First-principles data

We ran r2SCAN on VNiP [P-62m] and found that its electric field gradient V_zz at V is -3.38 ×10²¹ V/m², its V quadrupolar asymmetry parameter η_Q is 0.12, its modulus of the vanadium nuclear quadrupole coupling e²Qq/h is 4.26 MHz, its highest ν_NQR(V) is 0.911 MHz, its electric field gradient V_zz at Ni is 1.29 ×10²¹ V/m² and its Ni quadrupolar asymmetry parameter η_Q is 0.45.

We ran r2SCAN+U shifted to the HSE06 gap on monoclinic lithium nickel platinum oxide (LiNiPt2O6) [C2/m, No. 12] and found that its theoretical absorption onset energy minus bandgap is 0.18 eV, its photon energy at which the direct absorption coefficient reaches 10 μm⁻¹ is 2.23 eV, its direct contribution to the absorption coefficient at 589 nm is 0.00 per μm and its ideal solar cell efficiency η (thickness L = 0.5 μm, direct absorption) is 16.0 %.

When orthorhombic ordered NiGe0.5Si0.5 [Pmn2_1, No. 31] is calculated with r2SCAN, the interband ε_2 at 0.5 eV is 23, the interband ε_2 at 0.75 eV is 20, the interband ε_2 at 1 eV is 14, the interband ε_2 at 1.25 eV is 16, the interband ε_2 at 1.5 eV is 19 and the interband ε_2 at 2 eV is 22.

When rhombohedral barium titanium molybdenum oxide (Ba3TiMoO8) [R3m, No. 160] is calculated with r2SCAN (remark: signs depend on the cell's orientation), the second harmonic generation (SHG) coefficient d31 is -1.92 pm/V, the second harmonic generation (SHG) coefficient d33 is 0.70 pm/V and the second harmonic generation (SHG) coefficient d22 is 0.00 pm/V.

We ran r2SCAN on the 3d core orbital of selenium in rhombohedral LaSrAsSe [R3m, No. 160] (reference: 2H-NbSe2, in space group 194) and found that its core-electron binding energy (CEBE) measured from the VB top is 53.27 eV, its XPS chemical shift is 0.17 eV, its initial-state contribution to the core-level shift is -0.62 eV and its final-state screening contribution to the chemical shift is 0.79 eV.

We ran HSE06+D3(BJ) on Mo2SSe3 [C2/m] and found that its formation energy from the elements is -0.84 eV per atom.

We ran r2SCAN with HSE06 band edges on Se on As's site in GeAs2O4 [P21/c] (site 4e at 0.38 0.14 -0.0) and found that its zero-phonon line energy E_ZPL for capture of an electron by the defect with charge +1 is 2.01 eV and its classical electron capture barrier ΔE_b (initial charge +1) is 0.03 eV.

We ran r2SCAN on Ti3AlN [Cmcm] and found that its CIE L* is 76, its a* (CIELAB colour) is 1, its colour coordinate b* is 2 and its chroma in the CIE L*a*b* colour space is 2.

We ran r2SCAN+rVV10 with HSE06 band edges on tetragonal HfO2 (001) on Ba2OTe (001) and found that its valence-band offset (HfO2 minus Ba2OTe) is -2.88 eV and its conduction-band offset (HfO2 minus Ba2OTe) is 1.01 eV.

We ran r2SCAN with spin–orbit coupling on tetragonal indium molybdenum oxide (In2MoO6) [P4_2/mnm, No. 136] (remark: The undoped crystal's own electrons and holes change the coefficient by 10 μV/K or more up to 10¹⁸ per cm³ at 900 K, and the second set's often at heavier doping and lower temperature too. Those values hang on the gap, and on giving electrons and holes the same relaxation time. r2SCAN usually makes a gap too narrow. HSE06 gives these bands a gap of 2.32 eV) and found that its undoped Seebeck coefficient at 900 K in the density-of-states scattering model is -720 μV/K.

We ran r2SCAN on a (010) slab of orthorhombic thallium nickel oxide (TlNiO3) [Pnma, No. 62] (O-terminated, with Ni beneath) and found that its electron work function is 6.20 eV.

We ran r2SCAN on orthorhombic palladium zinc phosphide (Pd5Zn2P) [Pbam, No. 55] and found that its electronic density of states at the Fermi level N(E_F) is 0.32 per eV per atom.

We ran r2SCAN on hexagonal La-Pt-In compound LaPt2In (10-13) [P6_3/mmc, No. 194] (terminated by a half-occupied layer of In, with LaPt2 beneath) and found that its surface energy per unit area is 1.03 J/m^2.

When orthorhombic ordered Ba0.5Ca0.5Te [Pmmn, No. 59] is calculated with r2SCAN+rVV10, the hole effective mass along the b axis is 0.44 m_0, the m_h* (∥ c) is 0.74 m_0 and the hole effective mass along the a axis is 0.78 m_0.

When monoclinic silver magnesium chromium oxide (AgMgCr2O8) [C2/m, No. 12] is calculated with r2SCAN, the energy above the convex hull is 24 meV/atom, the atomisation energy per atom is 4.61 eV per atom and the mass density is 3.89 g/cc.

We ran r2SCAN on tetragonal Mg-Zr-Co compound MgZr4Co5 [P4/mmm, No. 123] and found that its real part of the dielectric constant at a wavelength of 633 nm is 7.8 and its imaginary part of the dielectric constant at a wavelength of 633 nm is 18.